Calculated properties

At the r2SCAN+rVV10 level, Bi2Sc6Sb3Te [C2/m] shows a Sc 3d contribution to N(EF) in states per eV per Sc atom of 0.39, a Bi 6s contribution to N(EF) in states per eV per Bi atom of 0.001, a Bi 6p contribution to N(EF) in states per eV per Bi atom of 0.081, a Sb 5s contribution to N(EF) in states per eV per Sb atom of 0.001, a Sb 5p contribution to N(EF) in states per eV per Sb atom of 0.063 and a Te 5s contribution to N(EF) in states per eV per Te atom of 0.002.

According to r²SCAN, CuPt4PdCo2 [P4mm] has a Co 3d contribution to N(EF) in states per eV per Co atom of 1.17, a Pd 4d contribution to N(EF) in states per eV per Pd atom of 0.94, a Pt 5d contribution to N(EF) in states per eV per Pt atom of 0.60 and a Cu 3d contribution to N(EF) in states per eV per Cu atom of 0.31.

At the r²SCAN level, Ag6ZnSn [P-1] shows an Ag 4d contribution to N(EF) in states per eV per Ag atom of 0.037, a Zn 3d contribution to N(EF) in states per eV per Zn atom of 0.004, a Sn 5s contribution to N(EF) in states per eV per Sn atom of 0.056 and a Sn 5p contribution to N(EF) in states per eV per Sn atom of 0.51.

At the r2SCAN+rVV10 level, IrLa6Se5 [C2/m] shows a La 5d contribution to N(EF) in states per eV per La atom of 0.86, a La 4f contribution to N(EF) in states per eV per La atom of 0.093, an Ir 5d contribution to N(EF) in states per eV per Ir atom of 0.16 and a Se 4p contribution to N(EF) in states per eV per Se atom of 0.059.

According to r²SCAN, IrCoMn6 [Amm2] has a Mn 3d contribution to N(EF) in states per eV per Mn atom of 0.32, a Co 3d contribution to N(EF) in states per eV per Co atom of 0.27 and an Ir 5d contribution to N(EF) in states per eV per Ir atom of 0.23.

At the r²SCAN level, CaPd4 [I4/m] shows a Ca 3d contribution to N(EF) in states per eV per Ca atom of 0.047 and a Pd 4d contribution to N(EF) in states per eV per Pd atom of 0.37.

According to r²SCAN, Ag4Ca3Ge4 [Immm] has a Ca 3d contribution to N(EF) in states per eV per Ca atom of 0.36, an Ag 4d contribution to N(EF) in states per eV per Ag atom of 0.11, a Ge 4s contribution to N(EF) in states per eV per Ge atom of 0.024 and a Ge 4p contribution to N(EF) in states per eV per Ge atom of 0.72.

At the r2SCAN+U+rVV10 level, FeCl4 (iron(IV) chloride) [Cmmm] shows a Fe 3d contribution to N(EF) in states per eV per Fe atom of 0.037 and a Cl 3p contribution to N(EF) in states per eV per Cl atom of 0.51.

At the r²SCAN level, InRu2Y5 [I4/mcm] shows an Y 4d contribution to N(EF) in states per eV per Y atom of 0.66, a Ru 4d contribution to N(EF) in states per eV per Ru atom of 0.39, an In 5s contribution to N(EF) in states per eV per In atom of 0.023 and an In 5p contribution to N(EF) in states per eV per In atom of 0.41.

At the r²SCAN level, Ca3Cu2Si3 [Cmcm] shows a Ca 3d contribution to N(EF) in states per eV per Ca atom of 0.34, a Cu 3d contribution to N(EF) in states per eV per Cu atom of 0.12 and a Si 3p contribution to N(EF) in states per eV per Si atom of 0.60.

According to r²SCAN, Pt4Rh4Sb [I4/mmm] has a Rh 4d contribution to N(EF) in states per eV per Rh atom of 1.33, a Pt 5d contribution to N(EF) in states per eV per Pt atom of 0.66, a Sb 5s contribution to N(EF) in states per eV per Sb atom of 0.092 and a Sb 5p contribution to N(EF) in states per eV per Sb atom of 0.12.

At the r²SCAN level, LaRu2IrB2 [Cmmm] shows a La 5d contribution to N(EF) in states per eV per La atom of 0.30, a La 4f contribution to N(EF) in states per eV per La atom of 0.096, an Ir 5d contribution to N(EF) in states per eV per Ir atom of 0.37, a Ru 4d contribution to N(EF) in states per eV per Ru atom of 0.92 and a B 2p contribution to N(EF) in states per eV per B atom of 0.16.